Computed values

| Formula | Space group | System | Method | Remark | Result | measured |
|---|---|---|---|---|---|---|
| Cl6CsCuTl | C2 | - | r2SCAN+U+rVV10 | - | EFG tensor eigenvalue V_zz for Cs -6.31 ×10²¹ V/m²; Cs-site field-gradient asymmetry parameter 0.05; size of the Cs NMR quadrupolar coupling C_Q 0.524 MHz; highest Cs NQR frequency 0.112 MHz; EFG tensor eigenvalue V_zz for Tl -12.8 ×10²¹ V/m²; Tl-site field-gradient asymmetry parameter 0.85 | - |
| Pt (001) in contact with HfO2 (111) (baddeleyite type) | - | - | r2SCAN+rVV10 | this method failed a lab check: a work of adhesion's change between two substrates | work of separation W_sep 1.34 J/m2; effective work of adhesion min(W_sep, 2γ_metal) 1.34 J/m2; Young's contact angle 118 degrees | - |
| BaCoF6Sr | P-31c | - | HSE | - | largest absolute integrated magnetization in any Co atomic sphere 2.67 μ_B | - |
| BiCa2CsO5 | Immm | - | HSE | - | volumetric mass density 5.776 g/cc; nearest-neighbor distance averaged over all atoms 2.241 angstrom; lattice parameter a 4.233 angstrom; unit-cell edge length b 6.237 angstrom; unit cell dimension c 10.93 angstrom; mean bond length between the Cs site and its 10 nearest neighbours 3.161 angstrom | - |
| LiCa2C3H | P4/mbm | Li vacancy defect | HSE | - | charge-state transition level (-/0) referenced to the VBM 0.00 eV; charge-state transition level (-/0) under the CBM 2.00 eV | - |
| orthorhombic BeSiN2 | Pna21 | start: r²SCAN | G0W0@r2SCAN | - | min. E_g^dir (G0W0, r2SCAN start) 7.59 eV; ΔE_g (direct minus fundamental, G0W0 from r²SCAN) 0.17 eV | - |
| AlMg14Zn | P-6m2 | - | r²SCAN | - | formation energy per atom 0.0 eV/atom | - |
| (100) CsCl-type cesium iodide surface | - | terminated by half a plane of I over Cs, from the bulk band edges | r2SCAN+rVV10 | - | surface IP 7.1 eV | CsI (Pm-3m): surface ionisation energy = 6.45 eV (photoelectric threshold) |
| Cs3PS3 | R3m | - | DD-r2SCANH | - | computed energy band gap 4.2 eV | - |
| Ag3ClF3 | P-1 | - | r2SCAN shifted to the HSE06 gap | - | threshold energy for direct absorption of 10 per micrometer 1.26 eV; ideal solar cell efficiency η (thickness L = 0.5 μm, direct absorption) 29.9 % | - |
| C16H9NO2S | P-1 | - | r2SCAN+rVV10 | - | DOS effective mass m_d* of the conduction band 2.5 m_e; electron effective density of states (Nc) at 300 K 9.7e+19 per cm³; energy separation between the two lowest conduction bands 0.34 eV; effective mass of holes 3.7 m_e; hole density-of-states effective mass 4.0 m_e; effective density of states in the valence band at 300 K 2e+20 per cm³ | - |
| GdGe2Ni | Cmcm | - | r²SCAN | - | bulk modulus K 108 GPa | - |